DFT results

Q: What does r2SCAN give for SrRu2Ge2 (I4/mmm)?
A: The energy below which phonons contribute half of the electrical resistivity at 77 K is 12 meV.

Q: What does r2SCAN give for RhGe₄ (P3₁21, no. 152)?
A: The energy below which phonons contribute half of the electrical resistivity at 77 K is 12 meV.